Computed values

When Bi2Pd2Te in Cmc21, no. 36 is calculated with r2SCAN meta-GGA, the 5s-projected electron count per Te site in the occupied bands is 1.9, the band center ε_5s − E_F of occupied Te states is -11.68 eV, the 5p-projected electron count per Te site in the occupied bands is 4.2 and the band center ε_5p − E_F of occupied Te states is -3.52 eV. When Sn2PdSc6 in P-62m, no. 189 is calculated with r2SCAN meta-GGA, the 5p-projected electron count per Sn site in the occupied bands is 3.4 and the band center ε_5p − E_F of occupied Sn states is -2.53 eV. When PdAg2Rb3Cl9 in P-3m1, no. 164 is calculated with r2SCAN+rVV10, the 3p-projected electron count per Cl site in the occupied bands is 5.5 and the band center ε_3p − E_F of occupied Cl states is -2.69 eV. When Cr2AgYO8 in I-4, no. 82 is calculated with r2SCAN meta-GGA, the 4d-projected electron count per Ag site in the occupied bands is 9.8, the occupied Ag 4d band center relative to the valence band maximum is -1.00 eV, the 4d-projected electron count per Y site in the occupied bands is 1.0, the occupied Y 4d band center relative to the valence band maximum is -3.97 eV, the 3d-projected electron count per Cr site in the occupied bands is 3.9 and the occupied Cr 3d band center relative to the valence band maximum is -4.54 eV. When PbMoO6Se in P-1, no. 2 is calculated with r2SCAN meta-GGA, the 6s-projected electron count per Pb site in the occupied bands is 1.9, the occupied Pb 6s band center relative to the valence band maximum is -5.07 eV, the 6p-projected electron count per Pb site in the occupied bands is 0.8, the occupied Pb 6p band center relative to the valence band maximum is -3.57 eV, the 4d-projected electron count per Mo site in the occupied bands is 3.4 and the occupied Mo 4d band center relative to the valence band maximum is -4.50 eV. We ran r2SCAN+rVV10 on TaSnS3 in Pnma, no. 62 and found that its 5s-projected electron count per Sn site in the occupied bands is 1.8, its band center ε_5s − E_F of occupied Sn states is -5.97 eV, its 5p-projected electron count per Sn site in the occupied bands is 1.7, its 5d-projected electron count per Ta site in the occupied bands is 3.7, its 3p-projected electron count per S site in the occupied bands is 4.5 and its band center ε_3p − E_F of occupied S states is -3.89 eV. When GaLi4SbO6 in C2, no. 5 is calculated with r2SCAN meta-GGA, the 5p-projected electron count per Sb site in the occupied bands is 1.1, the occupied Sb 5p band center relative to the valence band maximum is -4.01 eV, the 2p-projected electron count per O site in the occupied bands is 5.1 and the occupied O 2p band center relative to the valence band maximum is -1.80 eV. When Tl2CO3 in C2/m, no. 12 is calculated with r2SCAN+rVV10, the 6s-projected electron count per Tl site in the occupied bands is 1.7, the occupied Tl 6s band center relative to the valence band maximum is -2.93 eV, the 6p-projected electron count per Tl site in the occupied bands is 0.7, the occupied Tl 6p band center relative to the valence band maximum is -3.32 eV, the 2p-projected electron count per C site in the occupied bands is 1.4 and the occupied C 2p band center relative to the valence band maximum is -6.10 eV. We ran r2SCAN meta-GGA on K2Cs in P63/mmc, no. 194 and found that its 5p-projected electron count per Cs site in the occupied bands is 6.0, its band center ε_5p − E_F of occupied Cs states is -11.10 eV, its 3p-projected electron count per K site in the occupied bands is 6.0 and its band center ε_3p − E_F of occupied K states is -16.36 eV. We ran r2SCAN+rVV10 on NaK2Rb3Br6 in C2/m, no. 12 and found that its 4p-projected electron count per Rb site in the occupied bands is 6.0, its occupied Rb 4p band center relative to the valence band maximum is -8.81 eV, its 3p-projected electron count per K site in the occupied bands is 6.0, its occupied K 3p band center relative to the valence band maximum is -11.37 eV, its 4p-projected electron count per Br site in the occupied bands is 5.8 and its occupied Br 4p band center relative to the valence band maximum is -0.50 eV. We ran r2SCAN meta-GGA on YCsSiO4 in P21/m, no. 11 and found that its 2p-projected electron count per O site in the occupied bands is 5.1 and its occupied O 2p band center relative to the valence band maximum is -1.88 eV. When V4Eu3CaO12 in Pm, no. 6 is calculated with r2SCAN+U, the 2p-projected electron count per O site in the occupied bands is 4.9 and the band center ε_2p − E_F of occupied O states is -4.53 eV. When LaCeAsO2 in I4mm is calculated with r2SCAN meta-GGA, the 2p-projected electron count per O site in the occupied bands is 4.6 and the occupied O 2p band center relative to the valence band maximum is -4.35 eV. When Ni2La3Ge7 in Cmmm, no. 65 is calculated with r2SCAN meta-GGA, the 4s-projected electron count per Ge site in the occupied bands is 1.4, the band center ε_4s − E_F of occupied Ge states is -8.40 eV, the 4p-projected electron count per Ge site in the occupied bands is 2.7 and the band center ε_4p − E_F of occupied Ge states is -2.90 eV. When LaBaNaH6 in P3, no. 143 is calculated with r2SCAN meta-GGA, the 5p-projected electron count per Ba site in the occupied bands is 6.0, the occupied Ba 5p band center relative to the valence band maximum is -11.31 eV, the 5d-projected electron count per La site in the occupied bands is 2.0, the occupied La 5d band center relative to the valence band maximum is -1.17 eV, the 4f-projected electron count per La site in the occupied bands is 0.1 and the occupied La 4f band center relative to the valence band maximum is -0.85 eV. When GaZnEu2 in Fm-3m, no. 225 is calculated with r2SCAN meta-GGA, the 4s-projected electron count per Ga site in the occupied bands is 1.2, the band center ε_4s − E_F of occupied Ga states is -5.93 eV, the 4p-projected electron count per Ga site in the occupied bands is 2.2 and the band center ε_4p − E_F of occupied Ga states is -1.33 eV. When Rb3Na2AuP2 in P63/mmc is calculated with r2SCAN+rVV10, the 4p-projected electron count per Rb site in the occupied bands is 6.0, the occupied Rb 4p band center relative to the valence band maximum is -12.21 eV, the 5d-projected electron count per Au site in the occupied bands is 9.7, the occupied Au 5d band center relative to the valence band maximum is -4.15 eV, the 3p-projected electron count per P site in the occupied bands is 4.6 and the occupied P 3p band center relative to the valence band maximum is -1.24 eV. We ran r2SCAN meta-GGA on Ag2RuLa8 in C2/m, no. 12 and found that its 4d-projected electron count per Ag site in the occupied bands is 9.7 and its band center ε_4d − E_F of occupied Ag states is -5.11 eV. We ran r2SCAN meta-GGA on SrRh2Si2 in Fddd and found that its 4d-projected electron count per Rh site in the occupied bands is 8.5, its band center ε_4d − E_F of occupied Rh states is -3.56 eV, its 3p-projected electron count per Si site in the occupied bands is 2.8 and its band center ε_3p − E_F of occupied Si states is -3.74 eV. When LuNiSi2 in Cmcm is calculated with r2SCAN meta-GGA, the 5d-projected electron count per Lu site in the occupied bands is 2.4, the band center ε_5d − E_F of occupied Lu states is -3.34 eV, the 4f-projected electron count per Lu site in the occupied bands is 14, the band center ε_4f − E_F of occupied Lu states is -4.94 eV, the 3d-projected electron count per Ni site in the occupied bands is 8.9 and the band center ε_3d − E_F of occupied Ni states is -2.81 eV. When Rh6MgSc5 in Immm, no. 71 is calculated with r2SCAN meta-GGA, the 3d-projected electron count per Sc site in the occupied bands is 1.8, the band center ε_3d − E_F of occupied Sc states is -2.58 eV, the 4d-projected electron count per Rh site in the occupied bands is 8.5 and the band center ε_4d − E_F of occupied Rh states is -2.67 eV. We ran r2SCAN meta-GGA on Ga6Nb10N in P-31m, no. 162 and found that its 4d-projected electron count per Nb site in the occupied bands is 4.1, its band center ε_4d − E_F of occupied Nb states is -2.13 eV, its 4s-projected electron count per Ga site in the occupied bands is 1.0, its band center ε_4s − E_F of occupied Ga states is -6.93 eV, its 4p-projected electron count per Ga site in the occupied bands is 2.3 and its band center ε_4p − E_F of occupied Ga states is -2.55 eV. We ran r2SCAN meta-GGA on Na3AlS3 in P21/c and found that its 3p-projected electron count per Al site in the occupied bands is 1.7, its 3p-projected electron count per S site in the occupied bands is 5.1 and its occupied S 3p band center relative to the valence band maximum is -1.40 eV. When Ti2F13 in P-1, no. 2 is calculated with r2SCAN+rVV10, the 3d-projected electron count per Ti site in the occupied bands is 1.8, the band center ε_3d − E_F of occupied Ti states is -2.47 eV, the 2p-projected electron count per F site in the occupied bands is 5.2 and the band center ε_2p − E_F of occupied F states is -1.82 eV.